First-principles data

With DFT-r2SCAN, we obtain for ZrIn3 [I4/mmm] a constant-volume heat capacity at 50 K of 44.8 J/(mol K), a constant-volume heat capacity at 100 K of 78.0 J/(mol K), a constant-volume heat capacity at 200 K of 93.6 J/(mol K), a constant-volume heat capacity at 298 K of 96.8 J/(mol K), a constant-volume heat capacity at 600 K of 99.2 J/(mol K) and a constant-volume heat capacity at 1000 K of 99.6 J/(mol K).

With DFT-r2SCAN, we obtain for ScGa(BO3)2 [R-3] a constant-volume heat capacity at 50 K of 10 J/(mol K), a constant-volume heat capacity at 100 K of 47 J/(mol K), a constant-volume heat capacity at 200 K of 113 J/(mol K), a constant-volume heat capacity at 298 K of 153 J/(mol K), a constant-volume heat capacity at 600 K of 210 J/(mol K) and a constant-volume heat capacity at 1000 K of 233 J/(mol K).

With DFT-r2SCAN, we obtain for tantalum diarsenide (TaAs2) [C2/m] a constant-volume heat capacity at 50 K of 15.3 J/(mol K), a constant-volume heat capacity at 100 K of 44.1 J/(mol K), a constant-volume heat capacity at 200 K of 64.5 J/(mol K), a constant-volume heat capacity at 298 K of 69.9 J/(mol K), a constant-volume heat capacity at 600 K of 73.5 J/(mol K) and a constant-volume heat capacity at 1000 K of 74.4 J/(mol K).

With r2SCAN+rVV10, we obtain for BaSrMgS3 [Pnma] a constant-volume heat capacity at 50 K of 42.0 J/(mol K), a constant-volume heat capacity at 100 K of 89.4 J/(mol K), a constant-volume heat capacity at 200 K of 126.6 J/(mol K), a constant-volume heat capacity at 298 K of 138.0 J/(mol K), a constant-volume heat capacity at 600 K of 146.4 J/(mol K) and a constant-volume heat capacity at 1000 K of 148.8 J/(mol K).